crystal, space group, system, theory, calculated lowest direct bandgap [eV]
ZnHgMg₄Te₆, #156, -, GLLB-SC, 1.393
HfPd2Se6, C2/m, +2% biaxial strain in the (010) plane, HISS, 1.288